DFT results

formula, space group, case, theory, remark, "defect's acceptor level by HSE06, above the valence-band top [eV]"
RbNdO2, "R-3m, rhombohedral", F atom occupying an O lattice site, hybrid DFT (HSE06), 4f levels left out, 4.84